Computed values

## La-Y compound La7Y3 in Immm, No. 71
r2SCAN meta-GGA results
net magnetic moment μ: 0.0 μ_B/atom

## Sr2Mg2Sb3 in C2/m
r2SCAN+rVV10 results
net magnetic moment μ: 0.0 μ_B/atom

## Bi2TeSe2 in Pnma, No. 62
r2SCAN+rVV10 results
net magnetic moment μ: 0.0 μ_B/atom

## Cs4CuAu3Ge4S16 in Cmmm, No. 65
r2SCAN meta-GGA results
net magnetic moment μ: 0.0 μ_B/atom

## zirconium molybdenum nitride (Zr3MoN6) in P2_1, No. 4
r2SCAN meta-GGA results
net magnetic moment μ: 0.0 μ_B/atom

## Cs6SeCl4 in R-3c, No. 167
r2SCAN+rVV10 results
net magnetic moment μ: 0.0 μ_B/atom

## thorium bismuth nitride (ThBi3N) in P2_1/m, No. 11
r2SCAN+rVV10 results
net magnetic moment μ: 0.0 μ_B/atom

## lanthanum copper manganese sulfide (La4Cu6MnS10) in P-1, No. 2
revTPSS results
net magnetic moment μ: 0.2 μ_B/atom

## La4BiCl5 in C2/m
r2SCAN+rVV10 results
net magnetic moment μ: 0.0 μ_B/atom

## barium silver phosphide (Ba4AgP) in P4/mmm, No. 123
r2SCAN meta-GGA results
net magnetic moment μ: 0.0 μ_B/atom

## perovskite sodium manganese trifluoride
BLYP results
remark: in its own antiferromagnetic order
net magnetic moment μ: 0.0 μ_B/atom

## silver tin vanadium sulfide (Ag2SnV3S6) in P-62m, No. 189
r2SCAN meta-GGA results
net magnetic moment μ: 0.0 μ_B/atom

## KC2HO2N10·H2O in P2_1/c, No. 14
r2SCAN meta-GGA results
net magnetic moment μ: 0.0 μ_B/atom

## CsK2MnCl6 in P21/c
r2SCAN+U+rVV10 results
net magnetic moment μ: 0.4 μ_B/atom

## EuAg2GeSe4 in I222, No. 23
r2SCAN+rVV10 results
net magnetic moment μ: 0.0 μ_B/atom

## Li2CrV(P2O7)2 in P1, No. 1
r2SCAN+U results
net magnetic moment μ: 0.2 μ_B/atom